First-principles data

With DFT (r2SCAN), we obtain for Sc3InP (Pm-3m, no. 221) an energy above hull of 106 meV/atom, a cohesive energy of 4.43 eV/atom, a states at Fermi level of 0.44 per eV per atom, an unenhanced Sommerfeld coefficient of 5.20 mJ/(mol K²) and a density of 4.01 g/cm³.